According to rVV10, a nanosheet of CrV3Se8 [No. 166] (1 monolayer) has an energy of cleavage of 0.45 J m⁻². According to r2SCAN, Ba2GdB2O6Cl [No. 11] has a m_e* at 13° from [101] of 1.6 m₀, an electron effective mass m_e* along the b direction of 1.7 m₀ and a m_e* at 18° from [10−1] of 2.4 m₀. At the r2SCAN level, defect chalcopyrite zinc selenogallate (remark: signs depend on the cell's orientation) shows a SHG coefficient d14 of 35.7 pm/V and a SHG coefficient d31 of -2.96 pm/V. At the r2SCAN level, Mo2ZnBaO8 [No. 164] (remark: has imaginary modes; without LO-TO splitting) shows a highest optical phonon frequency at Γ of 959 cm-1. According to r2SCAN with HSE06 band edges, substitutional Si on the vanadium site (Si_{V}) in Ba3V2O18P4 [No. 2] has a donor level (+/0) above E_v of 0.87 eV, a donor level (+/0) below E_c of 2.35 eV, an acceptor level (0/-) above E_v of 2.34 eV and an acceptor level (0/-) below E_c of 0.88 eV. At the r2SCAN with HSE06 band edges level, Al on Ge's site in ilmenite-type ZnGeO3 [R-3] (in the growth that favours it most) (remark: further charges may be stable) shows an energy of defect formation with the Fermi level at the gap centre of 0.92 eV. According to r2SCAN, a dilute Y solute in Ca3Ag8 [Im-3m] (remark: it replaces Ca) has a solution energy referenced to the solute chemical potential at saturation of 0.38 eV and a change in volume on solute incorporation of -3.0 Å³ per solute atom. According to r2SCAN+rVV10, glassy La2O3-HfO2-Bi2O3 (molar ratio 36.8:52.9:10.3) (remark: a learned potential made the glass) has a Cahill-Watson-Pohl minimum thermal conductivity at T = 300 K of 0.69 W/mK, a glass-limit thermal conductivity from Cahill's formula for T ≫ Θ_D of 0.74 W/mK, a speed of sound (longitudinal) of 4.09 km/s and a transverse elastic wave velocity of 2.10 km/s. At the r2SCAN level, SrBa3Ge2O6 [No. 164] (+2% equibiaxial strain in (10-10)) (remark: doubtful) shows an effective mass of electrons of 0.98 m₀. According to r2SCAN with HSE06 band edges, a Sc vacancy (V_{Sc}) in InScO3 [No. 148] (remark: further charges may be stable) has a no-phonon line energy for electron trapping by the defect in charge state -2 of 2.90 eV, a Franck–Condon relaxation energy on electron trapping by the -2 charge state of 1.06 eV, an average phonon energy for electron capture in charge state -2 of 53 meV, a lower bound on the Huang–Rhys factor S for electron capture in charge state -2 of 20.2, a classical energy barrier to non-radiative electron capture by the defect in charge state -2 of 0.79 eV and a PL band maximum ħω_max for radiative capture of a CBM electron in charge state -2 of 1.84 eV. At the r2SCAN level, the (11-20) face of LaOH [No. 166] (slab thickness = 4.0 Å) shows a calculated band gap of 3.72 eV. According to r2SCAN + SOC, mobile holes (h⁺) in tetragonal perovskite lead(II) titanate has a Seebeck coefficient α for a doping density of 1e+18/cm³ at 600 K of 581 μV K⁻¹, a Seebeck coefficient α for a doping density of 1e+19/cm³ at 600 K of 383 μV K⁻¹, a Seebeck coefficient α for a doping density of 1e+20/cm³ at 600 K of 195 μV K⁻¹ and a Seebeck coefficient α for a doping density of 1e+21/cm³ at 600 K of 62 μV K⁻¹. At the r2SCAN level, Ag2Au8Sn [C2/m] shows a density of states at the Fermi level of 0.27 per eV per atom. At the r2SCAN+rVV10 level, Ca2RbCsSb2 [No. 99] shows an electron mass m* in the basal (ab) plane of 1.1 m₀ and an electron effective mass along the c axis of 0.42 m₀. According to r2SCAN, HfCdAu2Se2Te2 [No. 42] (same cell size and shape as Ag2CdHfSe2Te2) has a calculated direct band gap of 0.852 eV. At the r2SCAN+U+rVV10 level, CoAg2F5 [No. 55] shows a saturation magnetisation μ_0M_s of 0.48 T and a spin polarization ratio at the Fermi level of -100 %. At the r2SCAN level, CuTi3N [No. 63] shows an interband part of Im ε(ω) at a photon energy of 0.5 eV of 36, an interband part of Im ε(ω) at a photon energy of 0.75 eV of 38, an interband part of Im ε(ω) at a photon energy of 1 eV of 30, an interband part of Im ε(ω) at a photon energy of 1.25 eV of 31, an interband part of Im ε(ω) at a photon energy of 1.5 eV of 29 and an interband part of Im ε(ω) at a photon energy of 2 eV of 18. At the r2SCAN level, Ti4Pb2O9F2 [No. 12] shows a C44 of 80.0 GPa, a C55 of 49.1 GPa, a C66 of 63.3 GPa, a C15 of 19.8 GPa, a C25 of 12.7 GPa and a C35 of 3.8 GPa. At the HSE06 level, Pt2SbTe3 [No. 164] shows a calculated fundamental gap including spin–orbit effects of 0.00 eV. At the r2SCAN level, praseodymium disilicide (PrSi2) [No. 141] shows an atomic volume of 21.2 Å³/atom. At the r2SCAN level, InGd3S6 [No. 58] shows an electron occupation of the 5d subshell per gadolinium atom of 1.8, an electron occupation of the 4f subshell per gadolinium atom of 7.1, an occupied Gd 4f band centre relative to the VBM of -4.53 eV, an electron occupation of the 5s subshell per indium atom of 0.9, an occupied In 5s band centre relative to the VBM of -6.13 eV and an electron occupation of the 5p subshell per indium atom of 1.6. At the r2SCAN level, TaP [P-6m2] shows a density of states at the Fermi level of 0.14 per eV per atom. According to PET-OMat-S (machine-learned potential), NiGa2S4 [C2/m] (remark: doubtful: it includes the strain energy of another functional's geometry) has a ΔE_f of -0.54 eV atom⁻¹. At the r2SCAN+rVV10 level, NpPb2LiTe4 [No. 10] shows a Np-site μ_spin magnitude (incl. SOC) of 3.68 μ_B and a net spin moment μ_S from a spin-orbit calculation of 3.87 μB per formula unit. At the PET-OMAD-S (machine-learned potential) level, ordered Pt3Si0.5Ge1.5 [No. 12] (-0.8% [100] uniaxial strain) shows a wavenumber of the lowest-lying optical phonon at the Brillouin zone centre (negative if imaginary) of 49.11 cm-1. According to r2SCAN+U, Fe8CoZn3O16 [No. 115] has a separation of the two highest valence bands in the VBM spin channel of 0.22 eV. According to r2SCAN with HSE06 band edges, H at an interstitial site (H_{i}) in R-diniobium pentoxide [No. 12] (at the defect's most favorable μ limit) (remark: further charges may be stable) has a defect formation energy ΔH_D,q (q = +1, E_F = E_V) of -2.50 eV and a defect formation energy ΔH_D,q (q = -1, E_F = E_V) of 4.58 eV. At the r2SCAN level, Sc2PdPt9 [P4/mmm] shows a real permittivity ε′ at 633 nm of 0.05 and an imaginary part of the dielectric function at 633 nm of 25. According to PBEsol, GeTaSi2C3Sn [No. 8] has a bulk modulus of 139 GPa. According to r2SCAN, the (10-10) face of PbAgDy [No. 186] (slab thickness = 4.1 Å) has an electron work function of 3.89 eV. According to r2SCAN+rVV10 with HSE06 band edges, trigonal HfS2(0001)/monoclinic Sc2Si2O7(010) has a ΔE_v (HfS2 relative to Sc2Si2O7) of 0.39 eV and a ΔE_c (HfS2 relative to Sc2Si2O7) of -4.15 eV. At the r2SCAN level, disilver dichromate (Ag2Cr2O7) [No. 2] shows a magnetic moment per atom of 0.00 Bohr magnetons per atom.